First-principles data

Compound, Space group, Theory, Result
orthorhombic TiMoRe, "Cmcm, no. 63", DFT-r2SCAN, energy above hull 0.0 meV/atom; cohesive energy 6.32 eV/atom; states at Fermi level 0.42 per eV per atom; unenhanced Sommerfeld coefficient 3.00 mJ/(mol K²); density 11.97 g/cm³; formation energy with spin-orbit coupling -0.351 eV/atom
La5Ni6In11, Cmmm, DFT-r2SCAN, energy above hull 0.0 meV/atom; cohesive energy 3.88 eV/atom; states at Fermi level 0.33 per eV per atom; unenhanced Sommerfeld coefficient 17.4 mJ/(mol K²); density 7.94 g/cm³
cubic perovskite CsEuF3, -, DFT-r2SCAN, energy above hull 19 meV/atom; cohesive energy 4.68 eV/atom; states at Fermi level 0.13 per eV per atom; unenhanced Sommerfeld coefficient 1.55 mJ/(mol K²); density 5.20 g/cm³
La2Rh2Sn, P4/mbm, DFT-r2SCAN, energy above hull 47 meV/atom; cohesive energy 5.24 eV/atom; states at Fermi level 0.56 per eV per atom; unenhanced Sommerfeld coefficient 6.60 mJ/(mol K²); density 8.60 g/cm³; formation energy with spin-orbit coupling -0.838 eV/atom
trigonal Ba3AgRu2O9, "P-3m1, no. 164", DFT-r2SCAN, energy above hull 6 meV/atom; cohesive energy 5.04 eV/atom; states at Fermi level 0.50 per eV per atom; unenhanced Sommerfeld coefficient 17.5 mJ/(mol K²); density 6.84 g/cm³
monoclinic La2AuIn2, "C2/m, no. 12", DFT-r2SCAN, energy above hull 49 meV/atom; cohesive energy 3.96 eV/atom; states at Fermi level 0.73 per eV per atom; unenhanced Sommerfeld coefficient 8.55 mJ/(mol K²); density 8.17 g/cm³; formation energy with spin-orbit coupling -0.758 eV/atom
hexagonal LaFe3Al2, "P6/mmm, no. 191", DFT-r2SCAN, energy above hull 142 meV/atom; cohesive energy 4.33 eV/atom; states at Fermi level 0.47 per eV per atom; unenhanced Sommerfeld coefficient 6.60 mJ/(mol K²); density 5.94 g/cm³
tetragonal ordered Sr0.2Ca0.8Sn3, "P4/mmm, no. 123", DFT-r2SCAN, energy above hull 60 meV/atom; cohesive energy 3.31 eV/atom; states at Fermi level 0.23 per eV per atom; unenhanced Sommerfeld coefficient 2.20 mJ/(mol K²); density 6.25 g/cm³; formation energy with spin-orbit coupling -0.358 eV/atom